DFT results

compound & symmetry & method & result \\
\hline
SbAlF6 & R-3 & HSE06 hybrid DFT & unit cell volume (hexagonal axes, 24 atoms) 361.1 Å³ \\
ZnCa$_2$O$_3$ & Cmc2$_1$ & r2SCAN meta-GGA & unit cell volume (24 atoms) 351.8 Å³ \\
TlCs$_2$SbI$_6$ & R$\bar{3}$ & r2SCAN+rVV10 & unit cell volume (hexagonal axes) 1417 Å³; number of atoms in the cell 30 \\
In$_2$PAs & P$\bar{4}$m2 & GFN1-xTB (tight binding) & unit cell volume 109.0 Å³; number of formula units Z 1 \\